Task: estimate the AM05 result for Ni2PtAg3Bi6 (R-3) (+0.5% biaxial strain in the (0001) plane).
Answer: calculated E_gap 0.00 eV

Q: What does HSE06 give for tetragonal V2FeNiGe2 (P-4m2)?
A: The calculated E_gap is 0.65 eV.

Q: What does r²SCAN give for monoclinic Zr4Co2In4Sn (P2/m)?
A: The calculated E_gap is 0.00 eV.

Task: estimate the rev-vdW-DF2 result for B4NP2As (Pmm2) (at 2 GPa).
Answer: calculated E_gap 0.00 eV

Task: estimate the PBEsol result for the (10-10) surface of trigonal Cs2BiF6 (P-3m1) (5.6 Å thick).
Answer: calculated E_gap 0.00 eV

Task: estimate the r²SCAN result for tetragonal SrGa4Al3 (P4/mmm).
Answer: calculated E_gap 0.00 eV

Q: What does HSE06 give for PtGe32Si31 (P-43m)?
A: The calculated E_gap is 0.00 eV.

Task: estimate the HSE06 result for tetragonal Rb2AlH5 (P4/mmm).
Answer: calculated E_gap 3.23 eV

Q: What does evGW0 give for zinc-blende BeS?
A: The calculated E_gap is 5.03 eV.
In experiments on it, the band gap is 5.5 eV.

Q: What does HSE06 give for tetragonal Cu4MgNb2Te8 (P-4m2)?
A: The calculated E_gap is 1.31 eV.

Task: estimate the r²SCAN result for tetragonal CaF2 (P4/nmm).
Answer: calculated E_gap 7.75 eV
In the lab, CaF2 (Fm-3m) shows a band gap of 12.0 eV (approximate value).

Q: What does r²SCAN+rVV10 give for orthorhombic CuTiSbS4 (Imma)?
A: The calculated E_gap is 0.00 eV.

Q: What does HSE06 give for monoclinic MgIn2GeN4 (Pc)?
A: The calculated E_gap is 2.12 eV.

Q: What does r²SCAN give for cubic Li2ZnCl4 (Fd-3m)?
A: The calculated E_gap is 4.95 eV.

Q: What does G0W0 with spin-orbit coupling give for monoclinic HfGe3O8 (C2/m)?
A: The calculated E_gap is 4.56 eV.

Task: estimate the r²SCAN result for tetragonal FePd2Pt5 (I4/mmm).
Answer: calculated E_gap 0.00 eV

Task: estimate the r²SCAN result for V5Pd (P4/mmm) (+0.8% biaxial strain in the (001) plane).
Answer: calculated E_gap 0.00 eV

Task: estimate the HSE06 result for Cd4B6O13 (I-43m).
Answer: calculated E_gap 4.21 eV

Task: estimate the r²SCANh result for weissbergite (TlSbS2) (P-1) (geometry optimized at the r²SCAN+rVV10 level).
Answer: calculated E_gap 1.98 eV
Experiment gives it a band gap of 1.67 eV (direct).

Task: estimate the HSE06 result for triclinic K2P7I11 (P1).
Answer: calculated E_gap 2.41 eV

Q: What does HSE06 give for tetragonal TiIrGeSi (P4mm)?
A: The calculated E_gap is 0.00 eV.

Task: estimate the HSE06 result for Pd5Ge (Cmme).
Answer: calculated E_gap 0.00 eV

Q: What does TASK give for monoclinic CuHgInTe3 (Cm)?
A: The calculated E_gap is 0.27 eV.

Q: What does r²SCAN give for monoclinic Nb2BeGe (P21/m)?
A: The calculated E_gap is 0.00 eV.

Q: What does HSE06 give for a random alloy of Sr3Fe3Nb0.4Sb0.6Si2O14 (P321)?
A: The calculated E_gap is 4.06 eV.

Task: estimate the HSE06 result for triclinic Cd2Zn4Se4STe (P1).
Answer: calculated E_gap 2.13 eV

Task: estimate the r²SCAN result for tetragonal Sc4HfCo5 (P4/mmm).
Answer: calculated E_gap 0.00 eV

Q: What does GW (G0W0 from PBE) give for monoclinic ordered Hf0.25Ti0.75O2 (Cm)?
A: The calculated E_gap is 3.81 eV.

Task: estimate the r²SCAN result for LiYSe2 (R-3m).
Answer: calculated E_gap 1.97 eV

Q: What does HISS give for triclinic C6H16O14 (P-1) (-0.5% equibiaxial strain in (001))?
A: The calculated E_gap is 7.75 eV.

Task: estimate the HSE06 result for tetragonal Rb2CaEuSb2 (P-4m2).
Answer: calculated E_gap 1.91 eV

Task: estimate the HSEsol result for MnAu2Ga (Fm-3m).
Answer: calculated E_gap 0.00 eV